First-principles data

Crystal  Symmetry  Method  Remark  Result  expt.
ZrPtNiGa  P-6m2  PET-OMat-S (machine-learned potential)  -  Hill-averaged shear modulus GH 55.59 GPa; Young's modulus (Voigt–Reuss–Hill average) 149.3 GPa; elastic stiffness coefficient c11 231.1 GPa; elastic stiffness coefficient c12 136.4 GPa; elastic stiffness coefficient c13 103.2 GPa; elastic stiffness coefficient c33 277.5 GPa  -
Sn3Ag2Ba  P6/mmm, hexagonal  PET-OMat-S (machine-learned potential)  -  Hill-averaged shear modulus GH 19.86 GPa; Young's modulus (Voigt–Reuss–Hill average) 52.09 GPa; elastic stiffness coefficient c11 72.75 GPa; elastic stiffness coefficient c12 23.77 GPa; elastic stiffness coefficient c13 31.46 GPa; elastic stiffness coefficient c33 102.8 GPa  -
InAsS3Se  P1  GGA-PBEsol  -  Hill-averaged shear modulus GH 10.10 GPa; Young's modulus (Voigt–Reuss–Hill average) 25.64 GPa; Poisson's ratio (Hill) 0.270; longitudinal sound velocity vl (polycrystalline) 2.861 km s⁻¹; transverse acoustic velocity vT in polycrystalline form 1.607 km s⁻¹  -
In3LiAs2S2  P-4m2, tetragonal  PET-MAD-S 1.6 (machine-learned potential)  -  Hill-averaged shear modulus GH 22.98 GPa; Young's modulus (Voigt–Reuss–Hill average) 59.19 GPa; elastic stiffness coefficient c11 90.80 GPa; elastic stiffness coefficient c12 21.98 GPa; elastic stiffness coefficient c13 35.96 GPa; elastic stiffness coefficient c33 55.14 GPa  -
ScPt5Sb  P4/mmm  MACE-MPA-0 (machine-learned potential)  -  Hill-averaged shear modulus GH 62.75 GPa; Young's modulus (Voigt–Reuss–Hill average) 168.2 GPa; elastic stiffness coefficient c11 233.9 GPa; elastic stiffness coefficient c12 147.7 GPa; elastic stiffness coefficient c13 144.3 GPa; elastic stiffness coefficient c33 243.4 GPa  -
PdTa2  I4/mcm, tetragonal  EAM (force field)  -  Hill-averaged shear modulus GH 60.24 GPa; Young's modulus (Voigt–Reuss–Hill average) 165.8 GPa; energy difference ΔE with respect to the P4/nmm phase 223.8 meV per atom; Poisson's ratio (Hill) 0.377; longitudinal sound velocity vl (polycrystalline) 4.593 km s⁻¹; transverse acoustic velocity vT in polycrystalline form 2.044 km s⁻¹  -
Al3P2As  P-4m2, tetragonal  PET-OMat-S (machine-learned potential)  -  Hill-averaged shear modulus GH 44.01 GPa; Young's modulus (Voigt–Reuss–Hill average) 110.8 GPa; elastic stiffness coefficient c11 144.4 GPa; elastic stiffness coefficient c12 29.88 GPa; elastic stiffness coefficient c13 56.52 GPa; elastic stiffness coefficient c33 116.6 GPa  -
MnCsBr3  P6_3/mmc, hexagonal  HSE  not the ground state  Hill-averaged shear modulus GH 3.88 GPa; Young's modulus (Voigt–Reuss–Hill average) 10.52 GPa; elastic stiffness coefficient c11 21.08 GPa; elastic stiffness coefficient c12 7.38 GPa; elastic stiffness coefficient c13 4.05 GPa; elastic stiffness coefficient c33 37.59 GPa  C33 39.3 GPa (single crystal, 298 K, ultrasonic phase comparison)
CsMg4SbP2  P4/mmm  GGA-PBEsol  -  Hill-averaged shear modulus GH 15.81 GPa; Young's modulus (Voigt–Reuss–Hill average) 39.77 GPa; elastic stiffness coefficient c11 75.08 GPa; elastic stiffness coefficient c12 12.64 GPa; elastic stiffness coefficient c13 10.70 GPa  -
SnZnAg2S2Se2  Fmm2, orthorhombic  PET-OMat-S (machine-learned potential)  -  Hill-averaged shear modulus GH 16.95 GPa; Young's modulus (Voigt–Reuss–Hill average) 45.70 GPa; Poisson's ratio (Hill) 0.348; longitudinal sound velocity vl (polycrystalline) 3.777 km s⁻¹; transverse acoustic velocity vT in polycrystalline form 1.823 km s⁻¹; θD from elastic constants 207.8 K  -
LiTa3O8  Cm  SevenNet-0 (machine-learned potential)  -  Hill-averaged shear modulus GH 45.87 GPa; Young's modulus (Voigt–Reuss–Hill average) 120.7 GPa; frequency of the highest optical mode at Γ in the computed cell 916.0 cm^-1; Poisson's ratio (Hill) 0.315; longitudinal sound velocity vl (polycrystalline) 4.996 km s⁻¹; transverse acoustic velocity vT in polycrystalline form 2.596 km s⁻¹  -
TiZrSi2Se2  P4mm, tetragonal  SOGGA  -  Hill-averaged shear modulus GH 89.61 GPa; Young's modulus (Voigt–Reuss–Hill average) 217.3 GPa; elastic stiffness coefficient c11 244.2 GPa; elastic stiffness coefficient c12 83.76 GPa; elastic stiffness coefficient c13 79.53 GPa; elastic stiffness coefficient c33 175.1 GPa  -